{"formula": "Ca6Mg2O", "sg": "Fm-3m", "xc": "r2SCAN+rVV10", "cell volume [Å³]": 1064, "number of formula units Z": 4, "volume per atom [Å³]": 29.55}
{"formula": "antifluorite dipotassium sulfide", "xc": "PET-OMAD-S (machine-learned potential)", "cell volume (Z = 4) [Å³]": 394.6, "volume per atom [Å³]": 32.88}
{"formula": "GeC (germanium carbide)", "sg": "I-4m2", "xc": "PBEsol", "cell volume [Å³]": 244.4, "number of atoms in the cell": 20}
{"formula": "CaCoSb2", "sg": "P4/nmm", "xc": "LDA", "cell volume [Å³]": 171.9, "number of formula units Z": 2}
{"formula": "AlNiRu2", "sg": "P4/mmm", "xc": "optPBE-vdW", "cell volume [Å³]": 52.21, "number of atoms in the cell": 4, "volume per atom [Å³]": 13.05}
{"formula": "MgC2 (magnesium acetylide)", "sg": "I4/mmm", "xc": "r2SCAN", "cell volume [Å³]": 73.06, "number of atoms in the cell": 6}
{"formula": "FOPb", "sg": "P2/c", "xc": "optB86b-vdW", "cell volume [Å³]": 193.7, "number of atoms in the cell": 12}
{"formula": "Pt2CuAl", "sg": "Pmmm", "xc": "TM", "cell volume [Å³]": 54.29, "number of atoms in the cell": 4}
{"formula": "Co2Nb", "sg": "Fd-3m", "xc": "PBE", "cell volume (24 atoms) [Å³]": 304.3, "volume per atom [Å³]": 12.68}
{"formula": "PPtV", "sg": "Pnma", "xc": "PBE", "cell volume (Z = 4) [Å³]": 167.0}
{"formula": "Al6As5N", "sg": "P3m1", "xc": "GFN1-xTB (tight binding)", "cell volume (12 atoms) [Å³]": 240.5, "volume per atom [Å³]": 20.04}
{"formula": "pyrite-type PtP2", "sg": "Pa-3", "xc": "r2SCAN", "cell volume (Z = 4) [Å³]": 187.7}
{"formula": "NiSSe", "sg": "P213", "xc": "MACE-MPA-0 (machine-learned potential)", "cell volume (12 atoms) [Å³]": 192.9}
{"formula": "CdGeS2", "sg": "P4/mmm", "xc": "LAK", "cell volume (Z = 1) [Å³]": 84.96}
{"formula": "Mo4W", "sg": "Fmmm", "xc": "EAM (force field)", "cell volume [Å³]": 314.2, "number of formula units Z": 4}
{"formula": "AlCuHg2Te4", "sg": "I-42m", "xc": "r2SCAN", "cell volume [Å³]": 498.1, "number of formula units Z": 2, "volume per atom [Å³]": 31.13}